Calculated properties

We ran DFT-r2SCAN on monoclinic RbSc5Te8 in C2/m and found that its unit-cell volume is 902.3 Å³ and its number of formula units Z is 2.

We ran LAK on wurtzite AlN and found that its unit-cell volume (4 atoms) is 41.86 Å³.

When monoclinic Si6GeCSn4 in C2 is calculated with DFT-PBE, the unit cell volume is 559.2 Å³ and the number of formula units Z is 2.

When trigonal KCaSbI6 in P312 is calculated with DFT-PBEsol, the unit-cell volume is 399.3 Å³ and the number of formula units Z is 1.